First-principles data

r²SCAN + spin-orbit coupling run on TiNbFe2 (P4/mmm) finished: orbital moments (spins along a, Nb) = -0.013 μB
r²SCAN + spin-orbit coupling run on Mn2Co2NiRhGa2 (P-4m2) finished: orbital moments (spins along c, Ni) = 0.019 μB, orbital moments (spins along c, Rh) = -0.015 μB, orbital moments (spins along a, Ni) = 0.019 μB, orbital moments (spins along a, Rh) = -0.015 μB
r²SCAN + spin-orbit coupling run on Fe5Co (C2/m) finished: orbital moments (spins along b, Co) = 0.063 μB
r²SCAN + spin-orbit coupling run on Pt2VGa (P4/mmm) finished: orbital moments (spins along c, V) = -0.004 μB, orbital moments (spins along a, V) = 0.042 μB